DFT results

r2SCAN+rVV10 shifted to the HSE06 gap predicts that Ca5Bi3F (No. 140) has a refractive index at long wavelengths of 3.44, an electronic permittivity of 11.9, a refractive index at 589 nm of 4.00, a birefringence at long wavelengths of 0.245, a birefringence at 589 nm of 0.065 and an onset of direct absorption at 1 per μm of 0.80 eV.

r2SCAN+U gives ZnMn2SnO6 (R3) a nearest neighbours (Mn–O) of 1.94 Å, a nearest neighbours (Sn–O) of 2.03 Å and a nearest neighbours (Zn–O) of 2.03 Å.

HSE06 predicts that Ra2AgScO4 (No. 123) has a calculated band gap of 3.3 eV.

r2SCAN with HSE06 band edges gives a substitutional F impurity at the O site in Sm2Ti2O5S2 (No. 139) (8g site at (0, 0.5, 0.1), under growth conditions most favorable to the defect) (remark: further charges may be stable) a formation energy with Fermi level at valence band top (charge +1) of -1.32 eV.

r2SCAN+U gives CoMnV4O12 (No. 1) an electron density of states mass of 5.2 m_e, an effective density of conduction states at 300 K of 3e+20 per cm³, a distance to the next conduction band of its spin of 0.01 eV, a distance to the conduction bottom of the other spin of 0.06 eV, a hole mass of 24 m_e and a hole density of states mass of 11 m_e.

r2SCAN+rVV10 with HSE06 band edges predicts that a substitutional Cl impurity at the O site in C16H12K2O6 (No. 14) (4e (0.08, 0.66, 0.32)) has a unpaired electrons (charge +1) of 0.00 and a unpaired electrons (charge 0) of 1.

r²SCAN predicts that CaY3Pd4 (No. 123) has a mean Bader basin volume (Ca) of 13.3 Å³, a mean Bader basin volume (Y) of 15.6 Å³ and a mean Bader basin volume (Pd) of 27.8 Å³.

HISS predicts that Ba2CaS3 (No. 164) has a calculated band gap of 3.4 eV.

G0W0+BSE predicts that GaPbIO6 (P312) (-0.5% biaxial strain in the (0001) plane) has a binding energy of the lowest direct exciton of 0.540 eV, an energy of the lowest bright exciton of 4.358 eV and a refractive index at 589 nm with excitons of 2.009.

HSE06 gives a vacancy on the Zr site in melt-quenched amorphous Zr–O (33.3 at.% Zr and 66.7 at.% O) (arithmetic mean over sites) (remark: this method missed its lab check; a learned potential made the glass) a vertical level above valence band (charge -3 to -4) of 3.58 eV, a vertical level below conduction band (charge -3 to -4) of 1.63 eV, a vertical level above valence band (charge -4 to -3) of 0.53 eV and a vertical level below conduction band (charge -4 to -3) of 4.70 eV.

r²SCAN predicts that the Ge–P complex (Ge_Si–P_Si) in β-silicon nitride (No. 176) (remark: Ge_Si–P_Si(-3) has rearranged away from the named sites; some electrons of Ge_Si–P_Si(-3) may be the host's own) has a transition level above valence band (-1/-3) of 4.36 eV.

HSE06+SOC gives holes in BaGeTeO6 (P312) a Seebeck coefficient at 900 K (doping 1e+18 per cm³) of 872 μV/K, a Seebeck coefficient at 900 K (doping 1e+19 per cm³) of 674 μV/K, a Seebeck coefficient at 900 K (doping 1e+20 per cm³) of 476 μV/K and a Seebeck coefficient at 900 K (doping 1e+21 per cm³) of 278 μV/K.